First-principles data

PET-OMAD, quasi-harmonic to first order (on a structure that the potential relaxed and DFT didn't) gives Hf2O (P-3m1, no. 164) a direction-averaged linear CTE at 300 K (MLIP) of 9.8 ×10⁻⁶ K⁻¹, a Grüneisen γ (300 K, ML potential) of 1.93, a MLIP-predicted coefficient of thermal expansion αa at 300 K of 5.7 ×10⁻⁶ K⁻¹, a linear thermal expansivity parallel to b at T = 300 K (machine-learned force field) of 5.7 ×10⁻⁶ K⁻¹ and a linear thermal expansion coefficient αc at 300 K calculated with a machine learning interatomic potential of 17.9 ×10⁻⁶ K⁻¹. PET-OMat, quasi-harmonic to first order (on a structure that the potential relaxed and DFT didn't) gives Ni3MgB (Pm-3m, no. 221) a direction-averaged linear CTE at 300 K (MLIP) of 9.7 ×10⁻⁶ K⁻¹, a mean linear thermal expansion coefficient from 300 to 1000 K predicted by a machine-learning potential of 11.0 ×10⁻⁶ K⁻¹, a Grüneisen γ (300 K, ML potential) of 1.46, a MLIP-predicted coefficient of thermal expansion αa at 300 K of 9.7 ×10⁻⁶ K⁻¹, a linear thermal expansivity parallel to b at T = 300 K (machine-learned force field) of 9.7 ×10⁻⁶ K⁻¹ and a linear thermal expansion coefficient αc at 300 K calculated with a machine learning interatomic potential of 9.7 ×10⁻⁶ K⁻¹. a learned potential, quasi-harmonic to first order, on a structure that the potential relaxed and DFT didn't gives PdGe3P4 (I-42m, no. 121) a direction-averaged linear CTE at 300 K (MLIP) of 6.1 ×10⁻⁶ K⁻¹, a mean linear thermal expansion coefficient from 300 to 1000 K predicted by a machine-learning potential of 7.0 ×10⁻⁶ K⁻¹, a Grüneisen γ (300 K, ML potential) of 0.89, an αV KT (300 K, ML potential) of 1.64 MPa/K, a MLIP-predicted coefficient of thermal expansion αa at 300 K of 6.6 ×10⁻⁶ K⁻¹ and a linear thermal expansivity parallel to b at T = 300 K (machine-learned force field) of 6.6 ×10⁻⁶ K⁻¹. a learned potential, quasi-harmonic to first order, on a structure that the potential relaxed and DFT didn't predicts that BaPd5P3 (Cmcm) has a direction-averaged linear CTE at 300 K (MLIP) of 13.1 ×10⁻⁶ K⁻¹, a mean linear thermal expansion coefficient from 300 to 1000 K predicted by a machine-learning potential of 13.7 ×10⁻⁶ K⁻¹, a Grüneisen γ (300 K, ML potential) of 2.27, an αV KT (300 K, ML potential) of 5.13 MPa/K, a MLIP-predicted coefficient of thermal expansion αa at 300 K of 17.9 ×10⁻⁶ K⁻¹ and a linear thermal expansivity parallel to b at T = 300 K (machine-learned force field) of 12.8 ×10⁻⁶ K⁻¹. a learned potential, quasi-harmonic to first order, on a structure that the potential relaxed and DFT didn't predicts that TaAlPt2O8 (Imm2, no. 44) has a direction-averaged linear CTE at 300 K (MLIP) of 2.9 ×10⁻⁶ K⁻¹, a mean linear thermal expansion coefficient from 300 to 1000 K predicted by a machine-learning potential of 4.3 ×10⁻⁶ K⁻¹, a Grüneisen γ (300 K, ML potential) of 0.78, an αV KT (300 K, ML potential) of 2.14 MPa/K, a MLIP-predicted coefficient of thermal expansion αa at 300 K of 2.0 ×10⁻⁶ K⁻¹ and a linear thermal expansivity parallel to b at T = 300 K (machine-learned force field) of 4.0 ×10⁻⁶ K⁻¹. a learned potential, quasi-harmonic to first order, on a structure that the potential relaxed and DFT didn't gives FeNaB4 (Pbam, no. 55) a direction-averaged linear CTE at 300 K (MLIP) of 8.2 ×10⁻⁶ K⁻¹, a mean linear thermal expansion coefficient from 300 to 1000 K predicted by a machine-learning potential of 10.9 ×10⁻⁶ K⁻¹, a Grüneisen γ (300 K, ML potential) of 1.25, an αV KT (300 K, ML potential) of 3.80 MPa/K, a MLIP-predicted coefficient of thermal expansion αa at 300 K of 8.3 ×10⁻⁶ K⁻¹ and a linear thermal expansivity parallel to b at T = 300 K (machine-learned force field) of 7.5 ×10⁻⁶ K⁻¹. PET-OMat, quasi-harmonic to first order, on a structure that the potential relaxed and DFT didn't predicts that Pa7As (Fm-3m, no. 225) has a direction-averaged linear CTE at 300 K (MLIP) of 1.7 ×10⁻⁶ K⁻¹, a mean linear thermal expansion coefficient from 300 to 1000 K predicted by a machine-learning potential of 1.7 ×10⁻⁶ K⁻¹, a Grüneisen γ (300 K, ML potential) of 0.28, an αV KT (300 K, ML potential) of 0.48 MPa/K, a MLIP-predicted coefficient of thermal expansion αa at 300 K of 1.7 ×10⁻⁶ K⁻¹ and a linear thermal expansivity parallel to b at T = 300 K (machine-learned force field) of 1.7 ×10⁻⁶ K⁻¹. a learned potential, quasi-harmonic to first order, on a structure that the potential relaxed and DFT didn't predicts that Cd17La2 (R-3m, no. 166) has a direction-averaged linear CTE at 300 K (MLIP) of 20.2 ×10⁻⁶ K⁻¹, a Grüneisen γ (300 K, ML potential) of 2.23, an αV KT (300 K, ML potential) of 4.07 MPa/K, a MLIP-predicted coefficient of thermal expansion αa at 300 K of 21.0 ×10⁻⁶ K⁻¹, a linear thermal expansivity parallel to b at T = 300 K (machine-learned force field) of 21.0 ×10⁻⁶ K⁻¹ and a linear thermal expansion coefficient αc at 300 K calculated with a machine learning interatomic potential of 18.5 ×10⁻⁶ K⁻¹. a learned potential, quasi-harmonic to first order, on a structure that the potential relaxed and DFT didn't gives Sn2AlHo2 (P4/mbm, no. 127) a direction-averaged linear CTE at 300 K (MLIP) of 17.7 ×10⁻⁶ K⁻¹, a Grüneisen γ (300 K, ML potential) of 2.19, an αV KT (300 K, ML potential) of 3.61 MPa/K, a MLIP-predicted coefficient of thermal expansion αa at 300 K of 20.7 ×10⁻⁶ K⁻¹, a linear thermal expansivity parallel to b at T = 300 K (machine-learned force field) of 20.7 ×10⁻⁶ K⁻¹ and a linear thermal expansion coefficient αc at 300 K calculated with a machine learning interatomic potential of 11.7 ×10⁻⁶ K⁻¹. PET-OMat, quasi-harmonic to first order (on a structure that the potential relaxed and DFT didn't) predicts that Y2CoCH2 (Immm, no. 71) has a direction-averaged linear CTE at 300 K (MLIP) of 10.3 ×10⁻⁶ K⁻¹, a Grüneisen γ (300 K, ML potential) of 1.54, a MLIP-predicted coefficient of thermal expansion αa at 300 K of 6.6 ×10⁻⁶ K⁻¹, a linear thermal expansivity parallel to b at T = 300 K (machine-learned force field) of 17.0 ×10⁻⁶ K⁻¹ and a linear thermal expansion coefficient αc at 300 K calculated with a machine learning interatomic potential of 7.2 ×10⁻⁶ K⁻¹. a learned potential, quasi-harmonic to first order, on a structure that the potential relaxed and DFT didn't predicts that GaMo2B2 (Cmmm, no. 65) has a direction-averaged linear CTE at 300 K (MLIP) of 7.7 ×10⁻⁶ K⁻¹, a mean linear thermal expansion coefficient from 300 to 1000 K predicted by a machine-learning potential of 8.7 ×10⁻⁶ K⁻¹, a Grüneisen γ (300 K, ML potential) of 1.85, an αV KT (300 K, ML potential) of 5.40 MPa/K, a MLIP-predicted coefficient of thermal expansion αa at 300 K of 4.3 ×10⁻⁶ K⁻¹ and a linear thermal expansivity parallel to b at T = 300 K (machine-learned force field) of 12.8 ×10⁻⁶ K⁻¹. a learned potential, quasi-harmonic to first order, on a structure that the potential relaxed and DFT didn't predicts that Ga8Ir4Ru4La (I4/mmm, no. 139) has a direction-averaged linear CTE at 300 K (MLIP) of 9.6 ×10⁻⁶ K⁻¹, a mean linear thermal expansion coefficient from 300 to 1000 K predicted by a machine-learning potential of 9.9 ×10⁻⁶ K⁻¹, a Grüneisen γ (300 K, ML potential) of 2.10, an αV KT (300 K, ML potential) of 5.44 MPa/K, a MLIP-predicted coefficient of thermal expansion αa at 300 K of 9.0 ×10⁻⁶ K⁻¹ and a linear thermal expansivity parallel to b at T = 300 K (machine-learned force field) of 9.0 ×10⁻⁶ K⁻¹. PET-OMat, quasi-harmonic to first order, on a structure that the potential relaxed and DFT didn't gives FeTcCeB6 (Imm2, no. 44) a direction-averaged linear CTE at 300 K (MLIP) of 4.8 ×10⁻⁶ K⁻¹, a mean linear thermal expansion coefficient from 300 to 1000 K predicted by a machine-learning potential of 6.6 ×10⁻⁶ K⁻¹, a Grüneisen γ (300 K, ML potential) of 1.17, an αV KT (300 K, ML potential) of 3.43 MPa/K, a MLIP-predicted coefficient of thermal expansion αa at 300 K of -0.9 ×10⁻⁶ K⁻¹ and a linear thermal expansivity parallel to b at T = 300 K (machine-learned force field) of 10.2 ×10⁻⁶ K⁻¹. a learned potential, quasi-harmonic to first order, on a structure that the potential relaxed and DFT didn't gives Al5Si5C6N4 (P3m1, no. 156) a direction-averaged linear CTE at 300 K (MLIP) of 2.6 ×10⁻⁶ K⁻¹, a mean linear thermal expansion coefficient from 300 to 1000 K predicted by a machine-learning potential of 4.5 ×10⁻⁶ K⁻¹, a Grüneisen γ (300 K, ML potential) of 0.72, an αV KT (300 K, ML potential) of 1.64 MPa/K, a MLIP-predicted coefficient of thermal expansion αa at 300 K of 2.6 ×10⁻⁶ K⁻¹ and a linear thermal expansivity parallel to b at T = 300 K (machine-learned force field) of 2.6 ×10⁻⁶ K⁻¹. a learned potential, quasi-harmonic to first order, on a structure that the potential relaxed and DFT didn't predicts that Ca5Ge3 (I4/mcm, no. 140) has a direction-averaged linear CTE at 300 K (MLIP) of 15.7 ×10⁻⁶ K⁻¹, a Grüneisen γ (300 K, ML potential) of 1.31, an αV KT (300 K, ML potential) of 1.90 MPa/K, a MLIP-predicted coefficient of thermal expansion αa at 300 K of 14.3 ×10⁻⁶ K⁻¹, a linear thermal expansivity parallel to b at T = 300 K (machine-learned force field) of 14.3 ×10⁻⁶ K⁻¹ and a linear thermal expansion coefficient αc at 300 K calculated with a machine learning interatomic potential of 18.5 ×10⁻⁶ K⁻¹. a learned potential, quasi-harmonic to first order, on a structure that the potential relaxed and DFT didn't gives Ga2Sc (Imma, no. 74) a direction-averaged linear CTE at 300 K (MLIP) of 15.4 ×10⁻⁶ K⁻¹, a Grüneisen γ (300 K, ML potential) of 1.71, an αV KT (300 K, ML potential) of 3.78 MPa/K, a MLIP-predicted coefficient of thermal expansion αa at 300 K of 14.3 ×10⁻⁶ K⁻¹, a linear thermal expansivity parallel to b at T = 300 K (machine-learned force field) of 18.3 ×10⁻⁶ K⁻¹ and a linear thermal expansion coefficient αc at 300 K calculated with a machine learning interatomic potential of 13.6 ×10⁻⁶ K⁻¹. PET-MAD, quasi-harmonic to first order, on a structure that the potential relaxed and DFT didn't gives Ni2Pa (Fd-3m, no. 227) a direction-averaged linear CTE at 300 K (MLIP) of 16.5 ×10⁻⁶ K⁻¹, a mean linear thermal expansion coefficient from 300 to 1000 K predicted by a machine-learning potential of 16.9 ×10⁻⁶ K⁻¹, a Grüneisen γ (300 K, ML potential) of 3.20, an αV KT (300 K, ML potential) of 8.54 MPa/K, a MLIP-predicted coefficient of thermal expansion αa at 300 K of 16.5 ×10⁻⁶ K⁻¹ and a linear thermal expansivity parallel to b at T = 300 K (machine-learned force field) of 16.5 ×10⁻⁶ K⁻¹. PET-OMat, quasi-harmonic to first order, on a structure that the potential relaxed and DFT didn't gives Ca5La4Pd6 (R3) a direction-averaged linear CTE at 300 K (MLIP) of 16.0 ×10⁻⁶ K⁻¹, a Grüneisen γ (300 K, ML potential) of 1.39, an αV KT (300 K, ML potential) of 2.04 MPa/K, a MLIP-predicted coefficient of thermal expansion αa at 300 K of 11.4 ×10⁻⁶ K⁻¹, a linear thermal expansivity parallel to b at T = 300 K (machine-learned force field) of 11.4 ×10⁻⁶ K⁻¹ and a linear thermal expansion coefficient αc at 300 K calculated with a machine learning interatomic potential of 25.2 ×10⁻⁶ K⁻¹. a learned potential, quasi-harmonic to first order, on a structure that the potential relaxed and DFT didn't predicts that Ba5Pd6Ge6 (Im-3m) has a direction-averaged linear CTE at 300 K (MLIP) of 13.7 ×10⁻⁶ K⁻¹, a mean linear thermal expansion coefficient from 300 to 1000 K predicted by a machine-learning potential of 13.9 ×10⁻⁶ K⁻¹, a Grüneisen γ (300 K, ML potential) of 1.63, an αV KT (300 K, ML potential) of 2.79 MPa/K, a MLIP-predicted coefficient of thermal expansion αa at 300 K of 13.7 ×10⁻⁶ K⁻¹ and a linear thermal expansivity parallel to b at T = 300 K (machine-learned force field) of 13.7 ×10⁻⁶ K⁻¹.